Computed values

Crystal; Symmetry; Functional; Result
Ti₂AsTe₆; C2/m; r2SCAN+rVV10; "Ti 3d partial density of states at the Fermi level per eV per Ti atom 0.33; As 4s partial density of states at the Fermi level per eV per As atom 0.082; As 4p partial density of states at the Fermi level per eV per As atom 0.11; Te 5s partial density of states at the Fermi level per eV per Te atom 0.005; Te 5p partial density of states at the Fermi level per eV per Te atom 0.36"
Sr₂Pt₂Sn₃; C2/m; r2SCAN; "Sr 4d partial density of states at the Fermi level per eV per Sr atom 0.49; Pt 5d partial density of states at the Fermi level per eV per Pt atom 0.22; Sn 5s partial density of states at the Fermi level per eV per Sn atom 0.054; Sn 5p partial density of states at the Fermi level per eV per Sn atom 0.41"
In₅Ga₂Sn₂; C2/m; r2SCAN; "In 5s partial density of states at the Fermi level per eV per In atom 0.091; In 5p partial density of states at the Fermi level per eV per In atom 0.23; Ga 4s partial density of states at the Fermi level per eV per Ga atom 0.055; Ga 4p partial density of states at the Fermi level per eV per Ga atom 0.27; Sn 5s partial density of states at the Fermi level per eV per Sn atom 0.066; Sn 5p partial density of states at the Fermi level per eV per Sn atom 0.30"
Y₃Rh₇As₄; C2/m; r2SCAN; "Y 4d partial density of states at the Fermi level per eV per Y atom 0.41; Rh 4d partial density of states at the Fermi level per eV per Rh atom 0.71; As 4s partial density of states at the Fermi level per eV per As atom 0.019; As 4p partial density of states at the Fermi level per eV per As atom 0.36"
MgCu₂Au; Pmmn; r2SCAN; "Cu 3d partial density of states at the Fermi level per eV per Cu atom 0.076; Au 5d partial density of states at the Fermi level per eV per Au atom 0.057"
Tl₂EuCl₈; P2/c; r2SCAN+rVV10; "Tl 6s partial density of states at the Fermi level per eV per Tl atom 0.17; Tl 6p partial density of states at the Fermi level per eV per Tl atom 0.003; Eu 5d partial density of states at the Fermi level per eV per Eu atom 0.027; Eu 4f partial density of states at the Fermi level per eV per Eu atom 3.58; Cl 3p partial density of states at the Fermi level per eV per Cl atom 0.052"
Cu₇Ag; Cmmm; r2SCAN; "Cu 3d partial density of states at the Fermi level per eV per Cu atom 0.10; Ag 4d partial density of states at the Fermi level per eV per Ag atom 0.057"
Sr₂LaPd; P4/nmm; r2SCAN; "Sr 4d partial density of states at the Fermi level per eV per Sr atom 0.64; La 5d partial density of states at the Fermi level per eV per La atom 0.74; La 4f partial density of states at the Fermi level per eV per La atom 0.081; Pd 4d partial density of states at the Fermi level per eV per Pd atom 0.045"
Ti₂C; Pnma; r2SCAN; "Ti 3d partial density of states at the Fermi level per eV per Ti atom 0.91; C 2p partial density of states at the Fermi level per eV per C atom 0.058"
FrReBr₆; C2/c; r2SCAN+rVV10; "Re 5d partial density of states at the Fermi level per eV per Re atom 1.88; Br 4p partial density of states at the Fermi level per eV per Br atom 0.40"
Ta₃V₂W; Cmmm; r2SCAN; "Ta 5d partial density of states at the Fermi level per eV per Ta atom 0.62; V 3d partial density of states at the Fermi level per eV per V atom 0.98; W 5d partial density of states at the Fermi level per eV per W atom 0.55"
Ca₆AuBi₅; Cmmm; r2SCAN+rVV10; "Ca 3d partial density of states at the Fermi level per eV per Ca atom 0.19; Au 5d partial density of states at the Fermi level per eV per Au atom 0.019; Bi 6s partial density of states at the Fermi level per eV per Bi atom 0.018; Bi 6p partial density of states at the Fermi level per eV per Bi atom 0.67"
orthorhombic CoTe₂; Pnnm; r2SCAN; "Co 3d partial density of states at the Fermi level per eV per Co atom 0.26; Te 5s partial density of states at the Fermi level per eV per Te atom 0.014; Te 5p partial density of states at the Fermi level per eV per Te atom 0.22"
Ca₂NiCu; P2₁/m; r2SCAN; "Ca 3d partial density of states at the Fermi level per eV per Ca atom 0.25; Ni 3d partial density of states at the Fermi level per eV per Ni atom 0.38; Cu 3d partial density of states at the Fermi level per eV per Cu atom 0.070"
Sr₂Ag₃InGa₄; P4̄m2; r2SCAN; "Sr 4d partial density of states at the Fermi level per eV per Sr atom 0.47; Ag 4d partial density of states at the Fermi level per eV per Ag atom 0.075; In 5s partial density of states at the Fermi level per eV per In atom 0.021; In 5p partial density of states at the Fermi level per eV per In atom 0.27; Ga 4s partial density of states at the Fermi level per eV per Ga atom 0.051; Ga 4p partial density of states at the Fermi level per eV per Ga atom 0.55"
Fe₅CoSi₂; P4̄m2; r2SCAN; "Fe 3d partial density of states at the Fermi level per eV per Fe atom 0.64; Co 3d partial density of states at the Fermi level per eV per Co atom 0.52; Si 3p partial density of states at the Fermi level per eV per Si atom 0.21"
Hf6In2Al; P-62m; r2SCAN; "Hf 5d partial density of states at the Fermi level per eV per Hf atom 0.74; In 5s partial density of states at the Fermi level per eV per In atom 0.017; In 5p partial density of states at the Fermi level per eV per In atom 0.16; Al 3p partial density of states at the Fermi level per eV per Al atom 0.13"
ScRh₂PtB; P4/mmm; r2SCAN; "Sc 3d partial density of states at the Fermi level per eV per Sc atom 0.003; Rh 4d partial density of states at the Fermi level per eV per Rh atom 0.073; Pt 5d partial density of states at the Fermi level per eV per Pt atom 0.020; B 2p partial density of states at the Fermi level per eV per B atom 0.012"
Mn3NiPt4; I4/mmm; r2SCAN; "Mn 3d partial density of states at the Fermi level per eV per Mn atom 0.21; Ni 3d partial density of states at the Fermi level per eV per Ni atom 0.66; Pt 5d partial density of states at the Fermi level per eV per Pt atom 0.29"
Cu13Si2; P-1; r2SCAN; "Cu 3d partial density of states at the Fermi level per eV per Cu atom 0.089; Si 3p partial density of states at the Fermi level per eV per Si atom 0.36"
MgPdAl; Pnma; r2SCAN; "Pd 4d partial density of states at the Fermi level per eV per Pd atom 0.14; Al 3p partial density of states at the Fermi level per eV per Al atom 0.49"
AgTi₃S₆; P3̄1c; r2SCAN; "Ag 4d partial density of states at the Fermi level per eV per Ag atom 0.067; Ti 3d partial density of states at the Fermi level per eV per Ti atom 1.06; S 3p partial density of states at the Fermi level per eV per S atom 0.11"
BaC6; P63/mmc; r2SCAN; "Ba 5d partial density of states at the Fermi level per eV per Ba atom 0.54; C 2p partial density of states at the Fermi level per eV per C atom 0.12"
Sb₁₇S₂₇; P1; r2SCAN+rVV10; "Sb 5s partial density of states at the Fermi level per eV per Sb atom 0.11; Sb 5p partial density of states at the Fermi level per eV per Sb atom 0.055; S 3p partial density of states at the Fermi level per eV per S atom 0.25"